compound; symmetry; method; remark; volume of the conventional unit cell (Z = 4) [Å³]
cubic CoAu7; Fm-3m; DFT-HSE06; not the ground state; 547.6